Simulation summary

CuIrLa2As2O2 in P-4m2
functional: r2SCAN
modulus of rigidity (G): 37.0 GPa
Young's modulus: 98.2 GPa
Poisson's ratio (μ): 0.33
density: 8.14 g/cc
bulk modulus of elasticity: 92.7 GPa
universal elastic anisotropy index: 0.40

PdNiZnO4 in P4122
functional: r2SCAN+U
modulus of rigidity (G): 63 GPa
Young's modulus: 169 GPa

InMn8Zr3 in P3m1
functional: r2SCAN
modulus of rigidity (G): 66.0 GPa
Young's modulus: 154 GPa
Poisson's ratio (μ): 0.17
density: 6.94 g/cc
bulk modulus of elasticity: 77.2 GPa
universal elastic anisotropy index: 0.07

Cs2C3HO3N3·2H2O in Imm2
functional: r2SCAN
modulus of rigidity (G): 8.8 GPa
Young's modulus: 23.5 GPa
Poisson's ratio (μ): 0.33
density: 2.93 g/cc
bulk modulus of elasticity: 21.0 GPa
universal elastic anisotropy index: 2.7

ThAsSe in P4/nmm
functional: r2SCAN+rVV10
modulus of rigidity (G): 47 GPa
Young's modulus: 121 GPa

Mg5Ge3 in I4/mcm
functional: r2SCAN
modulus of rigidity (G): 22.1 GPa
Young's modulus: 58.5 GPa
Poisson's ratio (μ): 0.32
density: 3.54 g/cc
bulk modulus of elasticity: 53.5 GPa
universal elastic anisotropy index: 1.3

Ir3GaAl2 in P4/mmm
functional: r2SCAN
modulus of rigidity (G): 101 GPa
Young's modulus: 268 GPa
Poisson's ratio (μ): 0.32
density: 14.3 g/cc
bulk modulus of elasticity: 251 GPa
universal elastic anisotropy index: 0.23

Al16Co7Sc6 in Fm-3m
functional: r2SCAN
modulus of rigidity (G): 89.9 GPa
Young's modulus: 220 GPa
Poisson's ratio (μ): 0.22
density: 4.30 g/cc
bulk modulus of elasticity: 131 GPa
universal elastic anisotropy index: 0.20

PbMg2Cl6 in P-31m
functional: r2SCAN+rVV10
modulus of rigidity (G): 16.3 GPa
Young's modulus: 43.2 GPa
Poisson's ratio (μ): 0.32
density: 3.49 g/cc
bulk modulus of elasticity: 40.3 GPa
universal elastic anisotropy index: 1.3

L21 AlCu2Sc
functional: r2SCAN
modulus of rigidity (G): 57 GPa
Young's modulus: 147 GPa

Sr6Si2NF in Fm-3m
functional: r2SCAN+rVV10
modulus of rigidity (G): 37.2 GPa
Young's modulus: 87.7 GPa
Poisson's ratio (μ): 0.18
density: 3.90 g/cc
bulk modulus of elasticity: 45.8 GPa
universal elastic anisotropy index: 0.05

Rb3GaO3 in C2/m
functional: r2SCAN
modulus of rigidity (G): 14.6 GPa
Young's modulus: 39.0 GPa
Poisson's ratio (μ): 0.34
density: 4.44 g/cc
bulk modulus of elasticity: 38.8 GPa
universal elastic anisotropy index: 2.6

WFeSr2O6 in P21/c
functional: r2SCAN+U
modulus of rigidity (G): 52 GPa
Young's modulus: 140 GPa

CaLaAgFeO6 in P1
functional: r2SCAN+U
modulus of rigidity (G): 46.6 GPa
Young's modulus: 124 GPa
Poisson's ratio (μ): 0.33
density: 5.85 g/cc
bulk modulus of elasticity: 116 GPa
universal elastic anisotropy index: 0.94

Ca3Mn3N5 in P-1
functional: r2SCAN
modulus of rigidity (G): 47.9 GPa
Young's modulus: 124 GPa
Poisson's ratio (μ): 0.30
density: 4.01 g/cc
bulk modulus of elasticity: 102 GPa
universal elastic anisotropy index: 0.77

ZnK3H5 in I4/mcm
functional: r2SCAN
modulus of rigidity (G): 12.9 GPa
Young's modulus: 31.3 GPa
Poisson's ratio (μ): 0.21
density: 2.01 g/cc
bulk modulus of elasticity: 17.9 GPa
universal elastic anisotropy index: 0.17